{"compound": "barium strontium copper oxide Ba23Sr6CuO30", "space_group": "P1, no. 1", "method": "PBE0", "unit cell volume (Z = 1) [Å³]": 1213}
{"compound": "delafossite CuAlO2", "space_group": "R-3m, no. 166", "method": "r²SCAN+rVV10", "unit cell volume (hexagonal axes, 12 atoms) [Å³]": 117.8, "volume per atom [Å³]": 9.820}